DFT results

GaAlBAs3 [P3m1], +1% biaxial strain in the (11-20) plane; DFT-LDA; energy relative to the unstrained structure: 2.344 meV atom⁻¹; mean in-plane normal stress in the tension-positive convention: 1.895 GPa